{"formula": "inverse spinel CuFe2O4", "sg": "Imma", "xc": "r2SCAN+U", "unit-cell volume [Å³]": 296.8, "number of formula units Z": 4}
{"formula": "CuF3", "sg": "Im-3", "xc": "DFT (r2SCAN)", "volume of the conventional unit cell [Å³]": 373.4, "number of atoms in the cell": 32, "volume per atom [Å³]": 11.67}
{"formula": "In2LaNi3", "sg": "P6/mmm", "xc": "DFT (r2SCAN)", "volume of the conventional unit cell (18 atoms) [Å³]": 324.2}
{"formula": "Cd2SSe", "sg": "P-4m2", "xc": "WC", "cell volume (4 atoms) [Å³]": 105.1}
{"formula": "BeH3Li", "sg": "R-3", "xc": "DFT (r2SCAN)", "unit cell volume (hexagonal axes) [Å³]": 770.4, "number of atoms in the cell": 90}
{"formula": "BiGeScTe4", "sg": "R3m", "xc": "DFT (LDA)", "unit cell volume (hexagonal axes, Z = 3) [Å³]": 615.9, "volume per atom [Å³]": 29.33}
{"formula": "B2 CoGa", "sg": "Pm-3m", "xc": "PET-OMAD-S (machine-learned potential)", "cell volume V [Å³]": 22.91, "number of atoms in the cell": 2}
{"formula": "AsS2Sc3", "sg": "P-3m1", "xc": "DFT-PBEsol", "unit cell volume [Å³]": 107.7, "number of atoms in the cell": 6}
{"formula": "Ag3FS", "sg": "P21/c", "xc": "DFT (r2SCAN)", "unit cell volume [Å³]": 346.0, "number of atoms in the cell": 20}
{"formula": "Al2S4Te", "sg": "I4/m", "xc": "r2SCAN+rVV10", "cell volume V (14 atoms) [Å³]": 321.7, "volume per atom [Å³]": 22.98}
{"formula": "O5Rh2Zn", "sg": "Cmcm", "xc": "DFT (r2SCAN)", "unit-cell volume [Å³]": 377.0, "number of atoms in the cell": 32}
{"formula": "IrOs3Zr2", "sg": "P63/mmc", "xc": "DFT-PBE", "volume of the unit cell (Z = 2) [Å³]": 203.6}
{"formula": "VFeO3", "sg": "R3c", "xc": "r2SCAN+rVV10", "unit cell volume (hexagonal axes, Z = 6) [Å³]": 297.7, "volume per atom [Å³]": 9.923}
{"formula": "B2CoV", "sg": "Pnma", "xc": "DFT (r2SCAN)", "volume of the unit cell [Å³]": 135.8, "number of formula units Z": 4}
{"formula": "PdSeTe", "sg": "P213", "xc": "DFT (r2SCAN)", "volume of the unit cell [Å³]": 270.9, "number of atoms in the cell": 12}
{"formula": "CrF3", "sg": "Imma", "xc": "r2SCAN+U", "unit cell volume (16 atoms) [Å³]": 200.2}
{"formula": "ErNiSn", "sg": "Pnma", "xc": "DFT-PBE", "volume of the unit cell (Z = 4) [Å³]": 239.8}
{"formula": "Co2Ge2Ni", "sg": "P3m1", "xc": "DFT (LDA)", "unit-cell volume [Å³]": 60.91, "number of formula units Z": 1}
{"formula": "SrRu2GaAs", "sg": "I4mm", "xc": "DFT (r2SCAN)", "cell volume [Å³]": 193.5, "number of formula units Z": 2, "volume per atom [Å³]": 19.35}
{"formula": "AlB3N4", "sg": "Cm", "xc": "PET-OMat-S (machine-learned potential)", "conventional cell volume (16 atoms) [Å³]": 120.1}
{"formula": "MoF4", "sg": "Cmmm", "xc": "r2SCAN+U", "conventional cell volume [Å³]": 114.4, "number of atoms in the cell": 10, "volume per atom [Å³]": 11.44}
{"formula": "LuSc6Se8", "sg": "Fm-3m", "xc": "DFT (r2SCAN)", "unit cell volume [Å³]": 1300, "number of formula units Z": 4}
{"formula": "Na2Ag2TiS4", "sg": "C222", "xc": "DFT (r2SCAN)", "volume of the conventional unit cell [Å³]": 430.5, "number of atoms in the cell": 18}
{"formula": "hcp Co", "sg": "P63/mmc", "xc": "DFT-PBE", "conventional cell volume (2 atoms) [Å³]": 21.77, "volume per atom [Å³]": 10.88}
{"formula": "CaCl8MgSr2", "sg": "Cmmm", "xc": "DFT-PBEsol", "conventional cell volume (Z = 2) [Å³]": 682.6}
{"formula": "BaSrSn", "sg": "P4/nmm", "xc": "HSE12", "cell volume (Z = 2) [Å³]": 257.0, "volume per atom [Å³]": 42.84}
{"formula": "K2O8S2Sn", "sg": "R-3m", "xc": "DFT (r2SCAN)", "volume of the conventional unit cell (hexagonal axes) [Å³]": 537.0, "number of formula units Z": 3}
{"formula": "PdSc", "sg": "Pm-3m", "xc": "DFT-PBEsol", "cell volume [Å³]": 34.84, "number of atoms in the cell": 2, "volume per atom [Å³]": 17.42}
{"formula": "CaMgPd2", "sg": "P4/mmm", "xc": "DFT (r2SCAN)", "conventional cell volume [Å³]": 74.08, "number of formula units Z": 1}
{"formula": "As2Li4Sr", "sg": "R-3m", "xc": "DFT (LDA)", "unit-cell volume (hexagonal axes, Z = 3) [Å³]": 380.4}
{"formula": "Ir6NiY2", "sg": "R-3m", "xc": "DFT (r2SCAN)", "unit cell volume (hexagonal axes, 54 atoms) [Å³]": 916.9}
{"formula": "Br8InO2TlW2", "sg": "P-1", "xc": "r2SCAN+rVV10", "volume of the unit cell [Å³]": 359.9, "number of formula units Z": 1}